MN12-SX gives In4Ga2Te3Se3 (P3m1, No. 156) (external pressure of 2 GPa) a calculated smallest direct gap of 0.769 eV.
N12 predicts that Ga2ScAl3N4P2 (Cm, No. 8) (under biaxial strain of -1% in the (001) plane) has a volume of 13.7 Å³/atom.
HSE06 gives TaNb2Os3Rh6 (C2/m) a calculated band gap of 0.00 eV.
SCAN+rVV10 predicts that ordered Mo0.75W0.25O3 (Cm, No. 8) (remark: doubtful: it includes the strain energy of another functional's geometry) has a formation energy of -2.15 eV/atom.
r²SCAN predicts that Ni7Sn (Fm-3m, No. 225) has a net magnetic moment of 0.46 μB/atom.
r2SCAN with HSE06 band edges predicts that Cl on the S site in Ca2P2S6 (P2_1/c, No. 14) (site multiplicity 4, Wyckoff letter e, coordinates 0.08 0.19 0.93) (remark: further charges may be stable) has a transition level above valence band (0/-1) of 2.24 eV and a transition level below conduction band (0/-1) of 1.98 eV.
r2SCAN+rVV10 predicts that the (33-1) face of Hg2CdS3 (Cc, No. 9) (Hg2CdS3 termination above Hg2CdS3) has a mean surface energy of 0.43 J/m² and a mean tensile surface stress averaged over directions of 0.2 N/m.
r²SCAN gives ordered NbW0.8Mo0.2 (P4/mmm, No. 123) an elastic constant (C11) of 394 GPa, an elastic constant (C12) of 163 GPa, an elastic constant (C13) of 164 GPa, an elastic constant (C33) of 390 GPa, an elastic constant (C44) of 59.7 GPa and an elastic constant (C66) of 60.0 GPa.
r²SCAN predicts that K2CdBr4 (C2/m, No. 12) has a volume of 31.9 Å³/atom.
r²SCAN gives ZrTa3V8 (P3m1, No. 156) a permittivity at 633 nm (ε1) of 2.7 and a permittivity at 633 nm (ε2) of 38.
HSE06 predicts that the (111) face of double perovskite Ba2MnWO6 (a half layer of Mn termination above BaO3, from the bulk band edges) has a surface electron affinity of 0.82 eV.
HSE06 predicts that Ag2PbIrBr8 (P2/m, No. 10) has a calculated gap of one spin of 2.50 eV.
r²SCAN gives Pt2SnSb (P-6m2, No. 187) a states at the Fermi level of 0.36 per eV per atom.
r²SCAN gives La3Y13O24 (C2, No. 5) an electrons per atom (filled shells, O 2p) of 4.9 and a band centre from the valence band top (filled shells, O 2p) of -1.43 eV.
r2SCAN+rVV10 predicts that As2Se2S (R3m, No. 160) has a band centre from the valence band top (filled shells, S 3p) of -3.17 eV.
HSE06 + spin-orbit coupling gives electrons in the conduction band of Ba3Ga2HfO8 (P-3m1, No. 164) a Seebeck coefficient at 900 K (doping 1e+18 per cm³) of -524 μV/K, a Seebeck coefficient at 900 K (doping 1e+19 per cm³) of -327 μV/K and a Seebeck coefficient at 900 K (doping 1e+20 per cm³) of -148 μV/K.
DD-r2SCANH gives GaSF (P3m1, No. 156) a calculated smallest direct gap of 5.691 eV.
r²SCAN predicts that Sr3Ga3Al (C2/m) (remark: metallic, and in good metals electrons carry most of the heat) has a bulk over shear modulus of 1.58, a longitudinal sound speed of 4.04 km/s, a transverse sound speed of 2.36 km/s, a mean sound speed of 2.62 km/s, a Debye temperature of 257 K and a minimum lattice thermal conductivity of 0.53 W/(m K).
Experiment gives CoCl2·2H2O (C2/m) a refractive index of 1.62. r2SCAN+U+rVV10 shifted to the HSE06 gap gives CoCl2·2H2O (C2/m, No. 12) a refractive index at 589 nm (along b) of 1.68, a refractive index at 589 nm (at 41° from a) of 1.70 and a refractive index at 589 nm (at 49° from c) of 1.76.
r2SCAN+D3(BJ) predicts that In on the Rh site in L10 VRh (1-in-16 replacement) has a substitution energy of 0.89 eV.
derived from AMSET without the carriers' screening of phonons (r2SCAN's bands fitted to HSE06's, with spin-orbit coupling), and from the phonons' Boltzmann equation (r2SCAN+rVV10) gives pyrite-type MgSe2 a peak figure of merit with holes at 600 K for the lattice scaled from 300 K of 0.292.
r2SCAN+rVV10 gives a FeAs2 (101)/NiO (100) junction a shortest distance across of 2.01 Å and an interface dipole of 0.99 eV.
HSE06 predicts that Ba vacancy in Ba3InSe4Br (I4/mcm) (site 8h at 0.15 0.65 0) (remark: further charges may be stable) has a transition level above valence band (+2/0) of 0.71 eV, a transition level below conduction band (+2/0) of 2.44 eV, a transition level above valence band (0/-2) of 0.95 eV and a transition level below conduction band (0/-2) of 2.20 eV.
GGA-PBEsol gives Ag2MnSiSe4 (I-4, No. 82) a largest spin moment on one atom of 4.006 μB.